Calculated properties

ZrRhSn [P-62m] | r²SCAN | G 61.1 GPa | Young's modulus of elasticity 162 GPa | Poisson's ratio 0.33 | mass density 9.11 g/cm³ | bulk modulus (K) 155 GPa | universal elastic anisotropy index 0.35
PrNiSb [#194] | r²SCAN | G 40 GPa | Young's modulus of elasticity 104 GPa
La2Rh2Al [#15] | r²SCAN | G 18.2 GPa | Young's modulus of elasticity 51.0 GPa | Poisson's ratio 0.40 | mass density 7.62 g/cm³ | bulk modulus (K) 87.1 GPa | universal elastic anisotropy index 2.0
Rh3In5GaTe [#42] | r²SCAN | G 44 GPa | Young's modulus of elasticity 115 GPa
YZrTe4 [P2/m] | r2SCAN+rVV10 | G 12.7 GPa | Young's modulus of elasticity 33.2 GPa | Poisson's ratio 0.30 | mass density 5.85 g/cm³ | bulk modulus (K) 27.6 GPa | universal elastic anisotropy index 1.4
Ba(OH)2·H2O [Pmc21] | r2SCAN+rVV10 | G 18.2 GPa | Young's modulus of elasticity 47.9 GPa | Poisson's ratio 0.32 | mass density 3.79 g/cm³ | bulk modulus (K) 39.5 GPa | universal elastic anisotropy index 1.1 [measured: Ba(OH)2(H2O) (phase not stated): density 3.743 g/cm³ (powder, relative density)]
LiPtIn2 [#225] | r²SCAN | G 33.5 GPa | Young's modulus of elasticity 90.5 GPa | Poisson's ratio 0.35 | mass density 10.2 g/cm³ | bulk modulus (K) 101 GPa | universal elastic anisotropy index 3.4
Sc4CS3 [#65] | r²SCAN | G 82.8 GPa | Young's modulus of elasticity 200 GPa | Poisson's ratio 0.21 | mass density 3.62 g/cm³ | bulk modulus (K) 115 GPa | universal elastic anisotropy index 0.18
CeHf7O16 [P-1] | r²SCAN | G 84.7 GPa | Young's modulus of elasticity 224 GPa | Poisson's ratio 0.32 | mass density 9.55 g/cm³ | bulk modulus (K) 199 GPa | universal elastic anisotropy index 0.72
FePt12Al3 [#123] | r²SCAN | G 95.4 GPa | Young's modulus of elasticity 254 GPa | Poisson's ratio 0.33 | mass density 17.5 g/cm³ | bulk modulus (K) 249 GPa | universal elastic anisotropy index 0.36
Zr2FePdSb2 [#122] | r²SCAN | G 68.1 GPa | Young's modulus of elasticity 175 GPa | Poisson's ratio 0.29 | mass density 8.12 g/cm³ | bulk modulus (K) 138 GPa | universal elastic anisotropy index 0.02
BaCu2Te2 [Pnma] | r2SCAN+rVV10 | G 25.2 GPa | Young's modulus of elasticity 65.6 GPa | Poisson's ratio 0.30 | mass density 6.81 g/cm³ | bulk modulus (K) 54.8 GPa | universal elastic anisotropy index 0.20